Calculated properties

Within PBE0, colquiriite-type LiSAF is found to have a bulk modulus of 63 GPa.
Within r2SCAN+rVV10 with HSE06 band edges, P63mc ZnS(10-10) on P4mm BaTiO3(100) is found to have a valence offset (film less substrate) of -0.533 eV and a conduction offset (film less substrate) of -0.375 eV.
Within DFT (r2SCAN), NbV2Ga2 intermetallic in P4/mbm is found to have a colour CIELAB (L*) of 78, a colour CIELAB (a*) of 1, a colour CIELAB (b*) of 1 and a colour CIELAB (C*) of 1.
CaZn2AlSi (calcium zinc aluminum silicide) in Imm2 was studied in DFT (r2SCAN), where its absorption of a small sphere in water (400 to 700 nm) equals 9.1 μm²/μm³ and its absorption of a small sphere in water (700 to 1350 nm) equals 7.5 μm²/μm³.
Ba3Cu3Zn8 intermetallic in Immm was studied in DFT (r2SCAN), where its states at the Fermi level equals 0.51 per eV per atom.
Ca2Ga2O2Se3 in P-3m1 (absolute temperature 600 K) was studied in r2SCAN+rVV10, where its cubic forces at classical thermal displacements percent of harmonic equals 27, its four phonon percent of heat carrying phonons scattering equals 11 and its tunnelling percent of conductivity equals 5.
Within r2SCAN+rVV10, KLiOsBr6 (potassium lithium osmium bromide) in P-31c is found to have an effective density of valence states at 300 K of 4.7e+20 per cm³, a distance to the next valence band of its spin of 0.00 eV and a distance to the valence top of the other spin of 0.45 eV.
The S vacancy in ordered ZnSe0.25S0.75 in P-43m was studied in DD-RSH-CAM, where its transition level above valence band (+2/0) equals 1.95 eV, its transition level below conduction band (+2/0) equals 1.80 eV, its transition level above valence band (0/-1) equals 2.99 eV, its transition level below conduction band (0/-1) equals 0.75 eV, its transition level above valence band (-1/-2) equals 3.29 eV and its transition level below conduction band (-1/-2) equals 0.46 eV.
Within r2SCAN+rVV10, C9H8Cl3NO2 in P-1 is found to have an elastic constant (C11) of 21.9 GPa, an elastic constant (C12) of 10.6 GPa, an elastic constant (C13) of 11.2 GPa, an elastic constant (C22) of 17.3 GPa, an elastic constant (C23) of 5.8 GPa and an elastic constant (C33) of 25.0 GPa.
Pm2(CN2)S2 in C2/m was studied in DFT (r2SCAN), where its field gradient Vzz (C) equals -4.43 ×10²¹ V/m², its field gradient's asymmetry (C) equals 0.01, its field gradient Vzz (N) equals 1.17 ×10²¹ V/m², its field gradient's asymmetry (N) equals 0.13, its quadrupole coupling size (N) equals 0.580 MHz and its highest NQR line (N) equals 0.453 MHz.
Ba3Mo2O6N2 in R-3m was studied in hybrid DFT (HSE06), where its theoretical least direct gap equals 4.50 eV and its theoretical band gap with spin-orbit coupling equals 4.33 eV.
Within DFT (r2SCAN), Ti3WC4 (titanium tungsten carbide) in R-3m is found to have a wavelength (dip in reflectance) of 580 nm and a reflectance (dip in reflectance) of 39 %.
xenotime terbium phosphate was studied in r2SCAN+D4 (remark: the highest polar mode's), where its TO phonon at Γ equals 1061 cm⁻¹.
A F atom occupying an O lattice site in Mg2Te2O7 in Cm (Wyckoff position 4b (0.39, 0.19, 0.68), chemical potentials fixed by the host's decomposition products) was studied in r2SCAN with HSE06 band edges, where its formation energy with Fermi level at valence band top (charge +1) equals -1.18 eV, its formation energy with Fermi level at valence band top (charge 0) equals 1.31 eV and its formation energy with Fermi level at valence band top (charge -1) equals 3.50 eV.
MgHPO3·6H2O in R3 was studied in r2SCAN+rVV10 shifted to the HSE06 gap, where its onset of direct absorption at 1 per μm equals 8.17 eV, its theoretical onset above band gap equals 0.62 eV, its onset of direct absorption at 10 per μm equals 8.55 eV, its direct absorption at 589 nm equals 0.00 per μm and its efficiency of an ideal solar cell 0.5 μm thick by direct absorption equals 0.0 %.
Within DFT (r2SCAN), AlGaN2(000-1) covered by ScRe2 is found to have an interface energy of 0.73 J/m².
Within DFT (r2SCAN), Sr7LaSc2V6O24 in C2/m is found to have a density of 5.37 g/cm³, an energy above competing phases of 32 meV/atom, a cohesive energy of 6.20 eV/atom and a states at Fermi level of 0.12 per eV per atom.
Within r2SCAN, harmonic, CaCuZn4 in P-6m2 (element: Zn) is found to have a root-mean-square displacement of Zn along one axis at 298 K by r2SCAN of 0.101 Å.
CoRh2Ir intermetallic in Cm was studied in DFT (r2SCAN), where its plasma frequency equals 4.85 eV, its rms Fermi velocity equals 3.46 ×10⁵ m/s, its resistivity times mean free path equals 8.06 ×10⁻¹⁶ Ω m², its lowest plasma frequency equals 3.41 eV, its highest plasma frequency equals 6.46 eV and its resistivity times mean free path along best axis equals 4.89 ×10⁻¹⁶ Ω m².
Within r2SCAN+rVV10, ordered CdSnSb0.5As1.5 in C2 (absolute temperature 600 K) is found to have a lattice thermal conductivity of 2.3 W/(m K), an isotopically pure lattice thermal conductivity of 2.3 W/(m K), a lattice thermal conductivity in 100 nm grains of 1.4 W/(m K), a lattice thermal diffusivity of 1.7 mm²/s, an isochoric heat capacity of 1.39 MJ/(m³ K) and a heat capacity weighted anharmonic linewidth percent of frequency of 3.7.
Within r2SCAN+SOC, conduction electrons in T2-MgAl2C2 is found to have a Seebeck coefficient at 600 K (doping 1e+18 per cm³) of -619 μV/K, a Seebeck coefficient at 600 K (doping 1e+19 per cm³) of -421 μV/K, a Seebeck coefficient at 600 K (doping 1e+20 per cm³) of -230 μV/K and a Seebeck coefficient at 600 K (doping 1e+21 per cm³) of -81 μV/K.
Within DFT (r2SCAN), Sr5Ge2Bi in I4/mcm is found to have an electrons outside the atoms per formula unit of 0.34.
the a-HfSiO4/crystalline Ti interface, interfacial oxygen 2 nm⁻² was studied in r2SCAN with HSE06 band edges (remark: a learned potential made the glass; doubtful), where its hole barrier equals 4.956 eV.
Within rVV10, ReSSe in P-3m1 is found to have a bulk modulus of 50 GPa.